Simulation summary

Crystal & Symmetry & Method & Absolute value of eQV_zz/h at the germanium nucleus [MHz] & Maximum germanium nuclear quadrupole resonance (NQR) frequency [MHz] & V$_{zz}$(Si) [×10²¹ V/m²] & Si quadrupolar asymmetry parameter η$_{Q}$ \\
\hline
Nb2V2GeSi & P4mm & DFT-r2SCAN & 7.73 & 1.29 & -1.13 & 0.00 \\